Simulation summary

crystal  method  remark  hole barrier from the lower sheet into the upper [eV]
1L-phosphorene/1L-MoSe$_{2}$  r²SCAN+rVV10 with HSE06 band edges  this method failed a lab check: barrier for holes  -0.235